DFT results

AlTa3B4 (Pmmm); r²SCAN; incompressibility: 257 GPa
ghiaraite (CaCl2·4H2O); r2SCAN+rVV10; incompressibility: 32 GPa
BeLiAs (P4/nmm); r²SCAN; incompressibility: 57 GPa
talc-1A (Mg3Si4O12H2); r2SCAN+rVV10; incompressibility: 58 GPa [experiment: bulk modulus 35.5 GPa (talc, isothermal, Birch-Murnaghan fit, in situ P-V-T diffraction)]
Rh6CrSc (P4/mmm); r²SCAN; incompressibility: 218 GPa
Au2CuF8 (P-1); r2SCAN+rVV10; incompressibility: 41 GPa
Li2GeO3 (Cmc21); optB86b-vdW; incompressibility: 73 GPa
CuInSiS4 (I-4); r2SCAN+rVV10; incompressibility: 53 GPa
TiMo5 (Cmmm), on the lattice of HfMo5; GGA-PBEsol; incompressibility: 207 GPa
Co8MoV (P4/m); r²SCAN (remark: doubtful); incompressibility: 200 GPa
AuSrSbTe3 (P21/m); r2SCAN+rVV10; incompressibility: 38 GPa
LaMg4Ni2 (P42/mnm); r²SCAN; incompressibility: 56 GPa
Al3Ru (Pm-3m); r²SCAN; incompressibility: 160 GPa
AlAgPdHf (F-43m); HSE06; incompressibility: 145 GPa
CdHg4Te5 (P3m1); r2SCAN+rVV10; incompressibility: 43 GPa
Ru2LaSb2 (I4/mmm); PET-OMat-S (machine-learned potential); incompressibility: 100 GPa
Co4Mn3Ge (Im-3m); r²SCAN; incompressibility: 208 GPa
chalcopyrite AlGaAs2 (I-42d); r²SCAN; incompressibility: 74 GPa
RhNi2Sc8 (C2/m); r²SCAN; incompressibility: 83 GPa
CoZnCa3O6 (R-3c); r2SCAN+U; incompressibility: 139 GPa
TcTi2O6 (P-31m); r²SCAN; incompressibility: 240 GPa
Te3Se (C2/m); r2SCAN+rVV10; incompressibility: 51 GPa
Ba2LaCu3O7 (Pmmm); r²SCAN; incompressibility: 124 GPa
OsRuV2 (Fm-3m); r²SCAN; incompressibility: 273 GPa